## Y₃Au₄In₇ (C2/m)
r2SCAN results
energy above hull: 37 meV/atom
cohesive energy: 3.66 eV/atom
states at Fermi level: 0.32 per eV per atom
unenhanced Sommerfeld coefficient: 10.4 mJ/(mol K²)
density: 9.65 g/cm³
formation energy with spin-orbit coupling: -0.622 eV/atom

## MgPdPt₂B (P4/mmm)
r2SCAN results
energy above hull: 99 meV/atom
cohesive energy: 5.19 eV/atom
states at Fermi level: 0.48 per eV per atom
unenhanced Sommerfeld coefficient: 5.70 mJ/(mol K²)
density: 12.15 g/cm³
formation energy with spin-orbit coupling: -0.497 eV/atom

## ScTiRuIr (F4̄3m)
r2SCAN results
energy above hull: 48 meV/atom
cohesive energy: 6.46 eV/atom
states at Fermi level: 0.11 per eV per atom
unenhanced Sommerfeld coefficient: 1.04 mJ/(mol K²)
density: 10.39 g/cm³
formation energy with spin-orbit coupling: -0.927 eV/atom

## MoNiB₂ (Pnma)
r2SCAN results
energy above hull: 21 meV/atom
cohesive energy: 6.06 eV/atom
states at Fermi level: 0.23 per eV per atom
unenhanced Sommerfeld coefficient: 2.20 mJ/(mol K²)
density: 7.93 g/cm³

## Ni2(SO4)3 (C2/c)
r2SCAN+U results
energy above hull: 127 meV/atom
states at Fermi level: 0.27 per eV per atom
unenhanced Sommerfeld coefficient: 11.1 mJ/(mol K²)
density: 3.35 g/cm³

## La4CoSnSb (Cmcm)
r2SCAN results
energy above hull: 28 meV/atom
cohesive energy: 4.52 eV/atom
states at Fermi level: 0.46 per eV per atom
unenhanced Sommerfeld coefficient: 7.70 mJ/(mol K²)
density: 6.43 g/cm³
formation energy with spin-orbit coupling: -0.768 eV/atom

## Sc2IrIn8 (P4/mmm)
r2SCAN results
energy above hull: 0.0 meV/atom
cohesive energy: 3.52 eV/atom
states at Fermi level: 0.37 per eV per atom
unenhanced Sommerfeld coefficient: 9.7 mJ/(mol K²)
density: 8.15 g/cm³
formation energy with spin-orbit coupling: -0.397 eV/atom

## La3Rh9P2 (P-3m1)
r2SCAN results
energy above hull: 12 meV/atom
cohesive energy: 5.67 eV/atom
states at Fermi level: 0.59 per eV per atom
unenhanced Sommerfeld coefficient: 19.5 mJ/(mol K²)
density: 9.59 g/cm³

## LaCu₂ZnGa (I4̄m2)
r2SCAN results
energy above hull: 61 meV/atom
cohesive energy: 3.55 eV/atom
states at Fermi level: 0.76 per eV per atom
unenhanced Sommerfeld coefficient: 8.90 mJ/(mol K²)
density: 7.30 g/cm³

## Co₁₉Si₈B₄ (C2)
r2SCAN results
energy above hull: 0.0 meV/atom
cohesive energy: 5.23 eV/atom
states at Fermi level: 0.29 per eV per atom
unenhanced Sommerfeld coefficient: 21.1 mJ/(mol K²)
density: 7.51 g/cm³

## BaAu₁₁Sn (C2/m)
r2SCAN results
energy above hull: 33 meV/atom
cohesive energy: 3.52 eV/atom
states at Fermi level: 0.25 per eV per atom
unenhanced Sommerfeld coefficient: 7.7 mJ/(mol K²)
density: 15.27 g/cm³
formation energy with spin-orbit coupling: -0.211 eV/atom

## Pd₄AgS (C2/c)
r2SCAN results
energy above hull: 78 meV/atom
cohesive energy: 3.84 eV/atom
states at Fermi level: 0.48 per eV per atom
unenhanced Sommerfeld coefficient: 6.84 mJ/(mol K²)
density: 9.80 g/cm³

## Na₂Mn₂USe₆ (C2/m)
r2SCAN+rVV10 results
energy above hull: 19 meV/atom
cohesive energy: 4.03 eV/atom
states at Fermi level: 0.18 per eV per atom
unenhanced Sommerfeld coefficient: 4.6 mJ/(mol K²)
density: 5.39 g/cm³
formation energy with spin-orbit coupling: -1.181 eV/atom

## Sc₄Pd₂AgAu (R3̄m)
r2SCAN results
energy above hull: 23 meV/atom
cohesive energy: 4.55 eV/atom
states at Fermi level: 0.73 per eV per atom
unenhanced Sommerfeld coefficient: 13.68 mJ/(mol K²)
density: 7.73 g/cm³
formation energy with spin-orbit coupling: -0.740 eV/atom

## Cr2Mn4Ga3C3 (C2/c)
r2SCAN results
energy above hull: 0.0 meV/atom
cohesive energy: 4.43 eV/atom
states at Fermi level: 0.31 per eV per atom
unenhanced Sommerfeld coefficient: 8.6 mJ/(mol K²)
density: 6.71 g/cm³

## LaY2Zn4Si4 (Immm)
r2SCAN results
energy above hull: 35 meV/atom
cohesive energy: 3.93 eV/atom
states at Fermi level: 0.27 per eV per atom
unenhanced Sommerfeld coefficient: 7.0 mJ/(mol K²)
density: 5.46 g/cm³

## Ca₂LaMg₂ (Cmcm)
r2SCAN results
energy above hull: 54 meV/atom
cohesive energy: 2.35 eV/atom
states at Fermi level: 0.78 per eV per atom
unenhanced Sommerfeld coefficient: 9.25 mJ/(mol K²)
density: 2.64 g/cm³

## Ni₅SiB (P4/mmm)
r2SCAN results
energy above hull: 30 meV/atom
cohesive energy: 5.22 eV/atom
states at Fermi level: 0.69 per eV per atom
unenhanced Sommerfeld coefficient: 11.34 mJ/(mol K²)
density: 7.95 g/cm³

## CrRu3 (Imm2)
r2SCAN results
energy above hull: 39 meV/atom
cohesive energy: 5.56 eV/atom
states at Fermi level: 0.80 per eV per atom
unenhanced Sommerfeld coefficient: 7.52 mJ/(mol K²)
density: 11.03 g/cm³

## BaAgIn2Sn (I4mm)
r2SCAN results
energy above hull: 0.0 meV/atom
cohesive energy: 3.09 eV/atom
states at Fermi level: 0.23 per eV per atom
unenhanced Sommerfeld coefficient: 2.70 mJ/(mol K²)
density: 6.92 g/cm³
formation energy with spin-orbit coupling: -0.501 eV/atom

## Ca₄Ag₃Bi₈ (P4̄m2)
r2SCAN+rVV10 results
energy above hull: 85 meV/atom
cohesive energy: 3.02 eV/atom
states at Fermi level: 0.54 per eV per atom
unenhanced Sommerfeld coefficient: 19.2 mJ/(mol K²)
density: 8.55 g/cm³
formation energy with spin-orbit coupling: -0.455 eV/atom

## ZrNb₅Mo₆ (Immm)
r2SCAN results
energy above hull: 43 meV/atom
cohesive energy: 6.05 eV/atom
states at Fermi level: 0.67 per eV per atom
unenhanced Sommerfeld coefficient: 19.1 mJ/(mol K²)
density: 9.24 g/cm³

## AuAs₂ (C2/c)
r2SCAN results
energy above hull: 5 meV/atom
cohesive energy: 3.09 eV/atom
states at Fermi level: 0.39 per eV per atom
unenhanced Sommerfeld coefficient: 2.73 mJ/(mol K²)
density: 8.78 g/cm³
formation energy with spin-orbit coupling: -0.036 eV/atom

## Tl₃U₂TiSe₆ (C2/m)
r2SCAN+rVV10 results
energy above hull: 33 meV/atom
cohesive energy: 4.47 eV/atom
states at Fermi level: 0.24 per eV per atom
unenhanced Sommerfeld coefficient: 6.7 mJ/(mol K²)
density: 8.04 g/cm³
formation energy with spin-orbit coupling: -1.078 eV/atom